First-principles data

Fr2CuH3 (space group C2/c, No. 15) by r2SCAN → hole mass (at 18° from the normal to the ab plane) 1.6 m_e, hole mass (along b) 4.4 m_e, hole mass (at 18° from a) 4.5 m_e
CaAg5SbO6 (space group P-31c, No. 163) by r2SCAN → hole mass (in the ab plane) 1.6 m_e, hole mass (along c) 1.4 m_e